{"compound": "SnNi₆Mg₅", "space_group": "#65", "method": "DFT-r2SCAN", "unit-cell volume [Å³]": 335.0, "number of atoms in the cell": 24}
{"compound": "CdMg3ZnO5", "space_group": "P1", "method": "DFT-PBEsol", "unit-cell volume [Å³]": 126.3, "number of atoms in the cell": 10}
{"compound": "TiBa₂TeO₆", "space_group": "#99", "method": "DFT-HSE06", "unit-cell volume [Å³]": 148.3, "number of formula units Z": 1, "volume per atom [Å³]": 14.83}
{"compound": "SnS₂O₈", "space_group": "#12", "method": "rev-vdW-DF2", "unit-cell volume (22 atoms) [Å³]": 294.3}
{"compound": "orthoferrite samarium ferrite", "method": "revTPSS", "unit-cell volume (20 atoms) [Å³]": 232.6, "volume per atom [Å³]": 11.63}
{"compound": "GaS (gallium monosulfide)", "space_group": "#166", "method": "PBE+D3(BJ)", "unit-cell volume (hexagonal axes, 12 atoms) [Å³]": 257.6}
{"compound": "MoZr₃C₄", "space_group": "#139", "method": "PET-OMAD-S (machine-learned potential)", "unit-cell volume [Å³]": 191.2, "number of formula units Z": 2}
{"compound": "Ge₂OS", "space_group": "#115", "method": "DFT (LDA)", "unit-cell volume (Z = 1) [Å³]": 66.46}
{"compound": "CoRh₂Sb", "space_group": "#139", "method": "DFT (LDA)", "unit-cell volume (Z = 2) [Å³]": 112.1}
{"compound": "Ni₇Mo₂", "space_group": "#12", "method": "DFT-r2SCAN", "unit-cell volume (18 atoms) [Å³]": 206.4, "volume per atom [Å³]": 11.47}
{"compound": "L12 Au₃Li", "method": "MACE-MPA-0 (machine-learned potential)", "unit-cell volume (Z = 1) [Å³]": 67.78}
{"compound": "Ni₆BAs₂", "space_group": "#189", "method": "DFT (LDA)", "unit-cell volume (9 atoms) [Å³]": 93.58}
{"compound": "CeYPaO6", "space_group": "Cmmm", "method": "DFT-r2SCAN", "unit-cell volume (Z = 4) [Å³]": 469.4}
{"compound": "ScTeSe", "space_group": "#8", "method": "DFT-r2SCAN", "unit-cell volume (12 atoms) [Å³]": 295.4}
{"compound": "Nb3Bi", "space_group": "Pm-3n", "method": "DFT-PBEsol", "unit-cell volume (8 atoms) [Å³]": 149.4, "volume per atom [Å³]": 18.68}
{"compound": "Pb₄STe₃", "space_group": "#166", "method": "DFT-PBEsol", "unit-cell volume (hexagonal axes) [Å³]": 751.3, "number of formula units Z": 3}